Calculated properties

rhombohedral GeTe by GW (G0W0 from r²SCAN) => calculated band gap 0.72 eV [measured: optical gap 0.8 eV (crystalline, approximate absorption edge, probably Burstein-shifted above the true gap)]
calcium platinum fluoride (CaPtF₆) (No. 12) by DFT-HSE06 => calculated band gap 4.87 eV
Ag₂InSbSe₄ (No. 22) by DFT-HSE06 => calculated band gap 0.00 eV
magnesium tin telluride (Mg₂SnTe₃) (No. 164) by rev-vdW-DF2 => calculated band gap 0.00 eV
magnesium niobium nitride (Mg₂NbN₃) (No. 15) by DFT-HSE06 => calculated band gap 2.30 eV
Ag₅Cu₄ intermetallic (No. 69), (010) surface plane, 4.0 Å film by DFT-r2SCAN => calculated band gap 0.00 eV
La2CuInW4O16 (P1) by DFT-HSE06 => calculated band gap 2.71 eV
AtBr₃Mg₂ (No. 164) by DFT-HSE06 => calculated band gap 4.55 eV
zinc beryllium telluride (Zn₃BeTe₄) (No. 215) by GW (G0W0 from r²SCAN) => calculated band gap 3.16 eV
ABW-type AlO₄RbSi by PBE0 => calculated band gap 6.92 eV
lead gallium tantalum oxide (Pb₄GaTaO₈) (No. 65), at 6 GPa by DFT-r2SCAN => calculated band gap 2.07 eV
ordered In₀.₅Ga₀.₅Te (No. 6) by HSE06+D3 => calculated band gap 0.67 eV
CuScGaPN4 (I-4) by DFT-r2SCAN => calculated band gap 1.81 eV
Ag2GeTe3 (Imm2) by DFT-HSE06 => calculated band gap 0.00 eV [measured: Ag2GeTe3 (phase not stated): band gap 0.25 eV (thermal gap, transport)]
BNO₄ (No. 19) by r²SCAN+rVV10 => calculated band gap 4.21 eV
scandium aluminum oxide (Sc₃AlO) (No. 194) by HSE12 => calculated band gap 0.00 eV
tetragonal zircon BiO₄V, +3% uniaxial strain along [001] by LDA+U => calculated band gap 2.73 eV
palladium gallium oxide (Pd₃GaO₆) (No. 65) by DFT-HSE06 => calculated band gap 0.00 eV
ordered Ga₂Se₀.₅S₂.₅ (No. 8) by HSE06+D3(BJ) => calculated band gap 2.43 eV
BaCdIn₃ intermetallic (No. 119) by DFT-r2SCAN => calculated band gap 0.00 eV
ZrZnAl₂ intermetallic (No. 123) by DFT-r2SCAN => calculated band gap 0.00 eV
Sc6In2N (Fm-3m) by DFT-r2SCAN => calculated band gap 0.00 eV
thallium manganese selenide (Tl₃Mn₂Se₄) (No. 15) by r²SCAN+rVV10 => calculated band gap 0.00 eV
(010) Cs₂Cu₂SSe surface (No. 38), 10.7 Å film by DFT-HSE06 => calculated band gap 1.93 eV